DFT results

crystal; space group; method; phonon entropy at 50 K [J/(mol K)]; phonon entropy at 100 K [J/(mol K)]; phonon entropy at 200 K [J/(mol K)]; phonon entropy at 298 K [J/(mol K)]; phonon entropy at 600 K [J/(mol K)]; phonon entropy at 1000 K [J/(mol K)]; measured
double perovskite Sr2CaWO6; P21/c; DFT (r2SCAN); 18; 65; 156; 229; 383; 505; -
tetragonal manganese iron fluoride MnFe2F6; P42/mnm; r²SCAN+U; 15.3; 60.3; 153.9; 227.7; 372.6; 485.1; -
monoclinic magnesium iron chromium oxide MgFeCr4O8; Cm; r²SCAN+U; 7; 34; 119; 206; 409; 578; -
MnVF6; P-1; r²SCAN+U; 17.6; 58.4; 136.8; 199.2; 325.6; 424.0; -
orthorhombic strontium metaborate (SrB2O4); Pbcn; DFT (r2SCAN); 9.1; 32.9; 79.1; 116.2; 203.7; 281.4; -
monoclinic C4H6O6Zn; P21/c; r²SCAN+rVV10; 15; 54; 136; 204; 372; 534; -
monoclinic yttrium copper vanadium oxide YCu3V4O12; C2/m; r²SCAN+U; 14; 74; 226; 366; 670; 916; -
hexagonal C40 titanium disilicide (TiSi2); -; DFT (r2SCAN); 1.2; 10.2; 38.1; 62.1; 110.4; 147.6; TiSi2 (Fddd): standard entropy = 61.1 J/(mol K) (298.15 K)
wurtzite beryllium telluride (BeTe); -; DFT (r2SCAN); 6.0; 17.8; 37.4; 52.6; 84.0; 108.8; -
monoclinic Tl(NH3)2Cl; C2/c; r²SCAN+rVV10; 44; 91; 162; 213; 318; 409; -
Rb2CO3; P21/c; DFT (r2SCAN); 28.8; 74.4; 136.2; 177.0; 261.0; 330.6; standard entropy = 181.33 J/(mol K) (298 K)
BiMgO(AsO4); P-1; DFT (r2SCAN); 13.6; 44.0; 107.2; 160.8; 278.4; 374.4; -
triclinic CuTaO3F; P-1; DFT (r2SCAN); 9.6; 33.0; 84.0; 126.0; 216.0; 288.6; -
rhombohedral zinc manganese tin oxide ZnMn2SnO6; R3; r²SCAN+U; 9; 41; 118; 187; 339; 461; -
Ca2MgTeO6; P21/c; DFT (r2SCAN); 7; 36; 111; 178; 327; 449; -
tetragonal zinc tin selenide Zn2SnSe4; I-42m; r²SCAN+rVV10; 38.5; 101.5; 198.8; 263.9; 382.2; 471.1; -
C15 MgCu2; -; DFT (r2SCAN); 6.9; 28.5; 67.5; 94.5; 144.9; 182.7; standard entropy = 97.9 J/(mol K) (cubic, 298 K)
Bi2CuO4; P4/ncc; DFT (r2SCAN); 22.4; 58.8; 126.0; 179.9; 289.8; 375.9; -
tetragonal BaAgTeF; P4/nmm; r²SCAN+rVV10; 33.6; 77.2; 136.4; 174.0; 242.8; 293.2; -
monoclinic lanthanum gallium aluminum oxide La2GaAlO6; C2/m; DFT (r2SCAN); 12; 48; 129; 199; 351; 473; -
YCu3S3; R-3; DFT (r2SCAN); 28.0; 84.0; 174.3; 237.3; 354.2; 442.4; -
tetragonal Ti2CN; P4/mmm; DFT (r2SCAN); 0.8; 7.2; 30.4; 54.8; 112.0; 160.0; -
tetragonal potassium sodium beryllium oxide K2Na4Be2O5; P42/mnm; DFT (r2SCAN); 17; 72; 190; 283; 478; 636; -
orthorhombic CaGa intermetallic; Cmcm; DFT (r2SCAN); 9.2; 28.2; 57.2; 76.0; 110.2; 135.6; -